Calculated properties

When a vanadium atom occupying a Sn lattice site in titanium tin oxide TiSn3O8 (space group No. 71) (2b (0, 0.5, 0.5)) is calculated with r2SCAN with HSE06 band edges, the luminescence band width at 300 K for capture of an electron by the defect with charge +1 is 0.66 eV.
We ran vdW-DF3-opt2 on RuTe5 (space group Cmmm) (remark: doubtful) and found that its DOS near EF (about ±0.2 eV) is 0.664 states/eV per atom.